Computed values

r²SCAN+rVV10 shifted to the HSE06 gap predicts that C10H8N2Se in P-1 has an index of refraction at 589 nm for light polarized almost perpendicular to the ac-plane of 1.71, a refractive index for 589 nm light polarised at an angle of 5° to the a-axis of 1.99 and a refractive index at 16° from [001] at a wavelength of 589 nm of 2.15.

r²SCAN+rVV10 shifted to the HSE06 gap gives Pb2 S3 Sr1 in Immm a real part of the refractive index for E ∥ a at 589 nm of 3.29, a refractive index along the b axis at 589 nm of 4.00 and a n_c(589 nm) of 3.33.

r²SCAN shifted to the HSE06 gap predicts that N3 W1 Y1 in Ama2 has a real part of the refractive index for E ∥ a at 589 nm of 2.77, a refractive index along the b axis at 589 nm of 2.68 and a n_c(589 nm) of 2.76.

r²SCAN+rVV10 shifted to the HSE06 gap predicts that C₂₀H₁₆Cl₂O₄ in P1̄ has a refractive index for 589 nm light polarised at an angle of 29° to the a-axis of 1.55, a refractive index at 24° from [001] at a wavelength of 589 nm of 1.88 and a refractive index for 589 nm light polarised at an angle of 38° to the b-axis of 2.20.

r²SCAN+rVV10 shifted to the HSE06 gap gives Cs2PbICl3 in I4mm a n_⊥c (λ = 589 nm) of 1.91 and a n_c(589 nm) of 1.93.

r²SCAN shifted to the HSE06 gap gives Cd2 F8 Sn1 Zn1 in Cmmm a real part of the refractive index for E ∥ a at 589 nm of 1.72, a refractive index along the b axis at 589 nm of 1.72 and a n_c(589 nm) of 1.73.

r²SCAN+rVV10 shifted to the HSE06 gap gives antimony(III) oxide fluoride (SbOF) in Pbca a real part of the refractive index for E ∥ a at 589 nm of 1.98, a refractive index along the b axis at 589 nm of 1.97 and a n_c(589 nm) of 2.05.

r²SCAN shifted to the HSE06 gap predicts that H5 Ni1 Sr2 in I4mm has a n_⊥c (λ = 589 nm) of 1.76 and a n_c(589 nm) of 2.85.

r²SCAN+rVV10 shifted to the HSE06 gap gives As4 Li4 Ra3 in Immm a real part of the refractive index for E ∥ a at 589 nm of 3.29, a refractive index along the b axis at 589 nm of 3.28 and a n_c(589 nm) of 3.22.

r²SCAN+rVV10 shifted to the HSE06 gap gives Br4 O1 Tl1 U1 in C2/m a refractive index along the b axis at 589 nm of 2.07, an index of refraction at 589 nm approximately perpendicular to the bc-plane of 2.16 and a refractive index at 3° from [001] at a wavelength of 589 nm of 2.25.

r²SCAN+rVV10 shifted to the HSE06 gap predicts that Ag1 Cd1 Cl5 Cs2 in Cmc2₁ has a real part of the refractive index for E ∥ a at 589 nm of 1.76, a refractive index along the b axis at 589 nm of 1.75 and a n_c(589 nm) of 1.74.

r²SCAN+rVV10 shifted to the HSE06 gap gives LiBaAuS2 in P2/c a n_c(589 nm) of 2.33, a n(589 nm) for E ⊥ bc of 2.52 and a refractive index along the b axis at 589 nm of 2.58.

r²SCAN+rVV10 shifted to the HSE06 gap predicts that Ba1 Ga2 Te4 in I422 has a n_⊥c (λ = 589 nm) of 3.07 and a n_c(589 nm) of 3.44.

r²SCAN shifted to the HSE06 gap with spin–orbit coupling predicts that bismuth diselenide (BiSe₂) in C2/m has a refractive index along the b axis at 589 nm of 3.69, a 589 nm index of refraction with vibration direction nearly normal to (001) of 4.45 and a refractive index for 589 nm light polarised at an angle of 5° to the a-axis of 5.62.

r²SCAN+U+rVV10 shifted to the HSE06 gap gives Br6 Mn1 Na2 in P2₁/c a refractive index at 11° from [001] at a wavelength of 589 nm of 1.56, a refractive index along the b axis at 589 nm of 1.75 and a refractive index for 589 nm light polarised at an angle of 23° to the a-axis of 1.89.

r²SCAN shifted to the HSE06 gap gives Gd1 Mo2 O9 Sb1 in C2/c a refractive index at 60° from [001] at a wavelength of 589 nm of 2.09, a refractive index along the b axis at 589 nm of 2.09 and a refractive index for 589 nm light polarised at an angle of 26° to the a-axis of 2.12.

r²SCAN shifted to the HSE06 gap predicts that F6 In1 Li1 Zn1 in P4₂nm has a n_⊥c (λ = 589 nm) of 1.47 and a n_c(589 nm) of 1.50.

r²SCAN+rVV10 shifted to the HSE06 gap gives C₁₅H₁₂N₂O₃ in P2₁ a refractive index along the b axis at 589 nm of 1.68, a refractive index for 589 nm light polarised at an angle of 16° to the a-axis of 1.71 and a refractive index at 42° from [001] at a wavelength of 589 nm of 1.84.

r²SCAN+rVV10 shifted to the HSE06 gap predicts that C₁₀H₈N₄O₆V in P2₁ has a 589 nm index of refraction with vibration direction nearly normal to (001) of 1.74, a refractive index for 589 nm light polarised at an angle of 4° to the a-axis of 1.83 and a refractive index along the b axis at 589 nm of 1.93.

r²SCAN shifted to the HSE06 gap with spin–orbit coupling predicts that Mo1 S4 Se4 W3 in P6̄m2 has a n_⊥c (λ = 589 nm) of 4.69 and a n_c(589 nm) of 3.21.

r²SCAN+rVV10 shifted to the HSE06 gap predicts that C₁₉H₁₃BrO₃S in P1̄ has a refractive index for 589 nm light polarised at an angle of 27° to the a-axis of 1.72, a refractive index at 9° from [001] at a wavelength of 589 nm of 1.92 and a refractive index for 589 nm light polarised at an angle of 34° to the b-axis of 2.22.

r²SCAN shifted to the HSE06 gap predicts that Cu2 Ge1 S2 Se2 Zn1 in Fmm2 has a real part of the refractive index for E ∥ a at 589 nm of 3.09, a refractive index along the b axis at 589 nm of 3.26 and a n_c(589 nm) of 3.47.

r²SCAN+rVV10 shifted to the HSE06 gap gives Bi2 Pm1 S6 Tl3 in C2/m a refractive index for 589 nm light polarised at an angle of 49° to the a-axis of 3.82, a refractive index along the b axis at 589 nm of 3.83 and a refractive index at 31° from [001] at a wavelength of 589 nm of 3.86.

r²SCAN+rVV10 shifted to the HSE06 gap predicts that Cs1 F1 Pb1 Se1 in R3̄m has a n_⊥c (λ = 589 nm) of 2.92 and a n_c(589 nm) of 2.24.